| compound | symmetry | theory | result |
|---|---|---|---|
| RbCsGeTe3 | C2/m | r2SCAN+rVV10 | electron occupation of the 5p subshell per cesium atom 6.0; DOS-weighted average of E − E_VBM over occupied Cs 5p states -8.19 eV; electron occupation of the 4p subshell per rubidium atom 6.0; DOS-weighted average of E − E_VBM over occupied Rb 4p states -10.90 eV; electron occupation of the 4s subshell per germanium atom 1.4; DOS-weighted average of E − E_VBM over occupied Ge 4s states -9.05 eV |
| ordered Ba0.75Sr0.25Y2CuO5 | Pm | r2SCAN+U | electron occupation of the 5p subshell per barium atom 5.9; DOS-weighted average of E − E_VBM over occupied Ba 5p states -11.10 eV; electron occupation of the 4d subshell per yttrium atom 1.3; DOS-weighted average of E − E_VBM over occupied Y 4d states -2.76 eV; electron occupation of the 3d subshell per copper atom 9.2; DOS-weighted average of E − E_VBM over occupied Cu 3d states -3.62 eV |
| Ba2Au7In intermetallic | P-4m2 | DFT-r2SCAN | electron occupation of the 5p subshell per indium atom 2.3; EF-referenced center of mass of the occupied In 5p partial DOS -3.10 eV |
| La8PtCu2 intermetallic | C2/m | DFT-r2SCAN | electron occupation of the 5d subshell per lanthanum atom 2.3; EF-referenced center of mass of the occupied La 5d partial DOS -1.34 eV; electron occupation of the 4f subshell per lanthanum atom 0.1; EF-referenced center of mass of the occupied La 4f partial DOS -1.23 eV; electron occupation of the 5d subshell per platinum atom 8.9; EF-referenced center of mass of the occupied Pt 5d partial DOS -3.54 eV |
| C26H29HgNO3 | P1 | r2SCAN+rVV10 | electron occupation of the 2p subshell per nitrogen atom 3.4; DOS-weighted average of E − E_VBM over occupied N 2p states -3.89 eV; electron occupation of the 1s subshell per hydrogen atom 0.7; DOS-weighted average of E − E_VBM over occupied H 1s states -5.87 eV; electron occupation of the 5d subshell per mercury atom 9.8; DOS-weighted average of E − E_VBM over occupied Hg 5d states -5.90 eV |
| C15H12N2O2 | Cc | r2SCAN+rVV10 | electron occupation of the 2p subshell per nitrogen atom 3.5; DOS-weighted average of E − E_VBM over occupied N 2p states -3.39 eV |
| PaIrAl5 | P4/mmm | DFT-r2SCAN | electron occupation of the 6d subshell per protactinium atom 3.8; EF-referenced center of mass of the occupied Pa 6d partial DOS -3.00 eV; electron occupation of the 5f subshell per protactinium atom 1.7; EF-referenced center of mass of the occupied Pa 5f partial DOS -0.72 eV; electron occupation of the 5d subshell per iridium atom 8.1; EF-referenced center of mass of the occupied Ir 5d partial DOS -3.59 eV |
| K2Hg2PtCl8 | C2/m | r2SCAN+rVV10 | electron occupation of the 3p subshell per potassium atom 6.0; DOS-weighted average of E − E_VBM over occupied K 3p states -12.53 eV; electron occupation of the 5d subshell per mercury atom 9.9; DOS-weighted average of E − E_VBM over occupied Hg 5d states -6.46 eV; electron occupation of the 5d subshell per platinum atom 8.6; DOS-weighted average of E − E_VBM over occupied Pt 5d states -1.41 eV |
| Hf6FeGa2 intermetallic | P-62m | DFT-r2SCAN | electron occupation of the 5d subshell per hafnium atom 3.0; EF-referenced center of mass of the occupied Hf 5d partial DOS -1.67 eV; electron occupation of the 3d subshell per iron atom 6.9; EF-referenced center of mass of the occupied Fe 3d partial DOS -2.00 eV; electron occupation of the 4s subshell per gallium atom 1.1; EF-referenced center of mass of the occupied Ga 4s partial DOS -6.54 eV |
| Sc3MgAg4 intermetallic | P4/mmm | DFT-r2SCAN | electron occupation of the 3d subshell per scandium atom 1.9; EF-referenced center of mass of the occupied Sc 3d partial DOS -1.77 eV; electron occupation of the 4d subshell per silver atom 9.8; EF-referenced center of mass of the occupied Ag 4d partial DOS -5.33 eV |
| Rb3K(CO3)2 | P-3m1 | DFT-r2SCAN | electron occupation of the 4p subshell per rubidium atom 6.0; DOS-weighted average of E − E_VBM over occupied Rb 4p states -9.86 eV; electron occupation of the 3p subshell per potassium atom 6.0; DOS-weighted average of E − E_VBM over occupied K 3p states -12.37 eV; electron occupation of the 2p subshell per carbon atom 1.4; DOS-weighted average of E − E_VBM over occupied C 2p states -5.70 eV |
| LaNiRh intermetallic | P-6m2 | DFT-r2SCAN | electron occupation of the 5d subshell per lanthanum atom 2.1; EF-referenced center of mass of the occupied La 5d partial DOS -2.28 eV; electron occupation of the 4f subshell per lanthanum atom 0.2; EF-referenced center of mass of the occupied La 4f partial DOS -1.57 eV; electron occupation of the 3d subshell per nickel atom 8.8; EF-referenced center of mass of the occupied Ni 3d partial DOS -1.63 eV |